First-principles data

| compound | symmetry | functional | remark | result | expt. |
|---|---|---|---|---|---|
| Al2SrSe2S2 | Cccm, no. 66 | r2SCAN+rVV10 | - | energy above hull (E_hull) 11 meV per atom; energy of cohesion 4.57 eV atom⁻¹; mass density 3.46 g/cm³ | - |
| C24H30F8N2O6 | P-1 | r2SCAN+rVV10 | - | energy above hull (E_hull) 324 meV per atom; energy of cohesion 4.57 eV atom⁻¹; mass density 1.55 g/cm³ | - |
| potassium cadmium arsenide (KCdAs) | P4/nmm, no. 129 | r2SCAN+rVV10 | - | energy above hull (E_hull) 0.0 meV per atom; energy of cohesion 2.33 eV atom⁻¹; mass density 4.65 g/cm³ | - |
| niobium cobalt indium antimonide (Nb2Co2InSb) | I-42d, no. 122 | r²SCAN | - | energy above hull (E_hull) 0.0 meV per atom; energy of cohesion 4.81 eV atom⁻¹; mass density 8.62 g/cm³; formation energy E_f calculated with spin–orbit coupling (SOC) -0.264 eV atom⁻¹ | - |
| magnesium scandium chromium sulfide (MgScCrS4) | Imma, no. 74 | r²SCAN | - | energy above hull (E_hull) 27 meV per atom; energy of cohesion 4.63 eV atom⁻¹; mass density 2.93 g/cm³ | - |
| C14H16CuN6S2 | Cmc21, no. 36 | r2SCAN+rVV10 | - | energy above hull (E_hull) 197 meV per atom; energy of cohesion 4.76 eV atom⁻¹; mass density 1.60 g/cm³ | - |
| CuTi2O2(PO4)2 | P21/c | r2SCAN+U | - | energy above hull (E_hull) 0.0 meV per atom; mass density 3.73 g/cm³ | density 3.729 g/cm³ (α, powder, calculated from X-ray cell, X-ray diffraction) |
| C4H2N4S4 | C2/c, no. 15 | r2SCAN+rVV10 | - | energy above hull (E_hull) 359 meV per atom; energy of cohesion 4.52 eV atom⁻¹; mass density 1.97 g/cm³ | - |
| zinc manganese selenide (Zn4MnSe5) | Cm, no. 8 | r²SCAN | - | energy above hull (E_hull) 7 meV per atom; energy of cohesion 3.04 eV atom⁻¹; mass density 5.09 g/cm³ | Zn0.8Mn0.2Se (alloy, wurtzite, P63mc): density 5.0685 g/cm³ (X-ray density, X-ray diffraction) |
| CsDyGeBr6 | P312 | r2SCAN+rVV10 | 4f levels left out | energy above hull (E_hull) 46 meV per atom; mass density 3.95 g/cm³ | - |
| rubidium lanthanum actinium oxide (Rb3LaAc2O6) | C2/m, no. 12 | r²SCAN | - | energy above hull (E_hull) 2 meV per atom; energy of cohesion 5.29 eV atom⁻¹; mass density 6.27 g/cm³; formation energy E_f calculated with spin–orbit coupling (SOC) -2.772 eV atom⁻¹ | - |
| yttrium molybdenum oxide (Y3MoO6) | R-3, no. 148 | r2SCAN+U | - | energy above hull (E_hull) 0.0 meV per atom; mass density 5.35 g/cm³ | - |
| GaPO2S2 | P1 | r²SCAN | - | energy above hull (E_hull) 83 meV per atom; energy of cohesion 4.31 eV atom⁻¹; mass density 2.83 g/cm³ | - |
| Cs2KYF6 | Fm-3m | r²SCAN | - | energy above hull (E_hull) 0.0 meV per atom; energy of cohesion 4.76 eV atom⁻¹; mass density 4.01 g/cm³ | - |
| lithium barium plutonium oxide (LiBa4Pu3O12) | C2/m, no. 12 | r²SCAN | - | energy above hull (E_hull) 0.0 meV per atom; energy of cohesion 5.77 eV atom⁻¹; mass density 7.62 g/cm³; formation energy E_f calculated with spin–orbit coupling (SOC) -3.142 eV atom⁻¹ | - |
| C14H22N8O12 | P-1, no. 2 | r2SCAN+rVV10 | - | energy above hull (E_hull) 452 meV per atom; energy of cohesion 4.40 eV atom⁻¹; mass density 1.73 g/cm³ | - |